{"formula": "MnNi7As2", "sg": "I4/mmm, no. 139", "xc": "DFT-r2SCAN", "cell volume (Z = 2) [Å³]": 248.2}
{"formula": "Pd3Bi2Te2", "sg": "R-3m, no. 166", "xc": "DFT-PBEsol", "unit cell volume (hexagonal axes) [Å³]": 466.9, "number of formula units Z": 3}
{"formula": "Mn13Ir7", "sg": "P4/m", "xc": "DFT-r2SCAN", "cell volume V (20 atoms) [Å³]": 277.4}
{"formula": "Sn2MoS2", "sg": "P-6m2", "xc": "vdW-DF-cx", "unit cell volume [Å³]": 108.0, "number of atoms in the cell": 5, "volume per atom [Å³]": 21.60}